Calculated properties

We ran r²SCAN+rVV10 on Cs4AuCuAs2 [C2/m] and found that its effective mass of electrons is 0.39 m0.
We ran r²SCAN on AgLi2O7P2 [C2/c] and found that its effective mass of electrons is 21.00 m0.
When β-oxygen [R-3m] is calculated with DFT-LDA, the effective mass of electrons is 2.48 m0.
We ran r²SCAN on ordered Cs0.5Li0.5I [P4/nmm] (remark: doubtful: two programs disagree under PBEsol) and found that its effective mass of electrons is 0.45 m0.
When ordered Mg0.8Zn0.2O [Immm] is calculated with GGA-PBEsol, the effective mass of electrons is 0.33 m0.
When BaO8P2Pd [R-3] is calculated with r²SCAN, the effective mass of electrons is 7.70 m0.
When As3Sr4 [Pbam] is calculated with r²SCAN+rVV10, the effective mass of electrons is 0.67 m0.
When B3O9SbZn2 [C2/c] is calculated with r²SCAN+rVV10, the effective mass of electrons is 0.66 m0.
We ran r²SCAN+rVV10 on C22H38F6MnN8O4P [P-1] and found that its effective mass of electrons is 41.00 m0.
When Mg3Cd2ZnTe6 [P-4m2] is calculated with BEEF-vdW, the effective mass of electrons is 0.13 m0.
When ErK3O8V2 [P-3m1] is calculated with r²SCAN, the effective mass of electrons is 1.80 m0.
When SrFeCr2O8 [C2/m] is calculated with r²SCAN+U, the effective mass of electrons is 4.10 m0.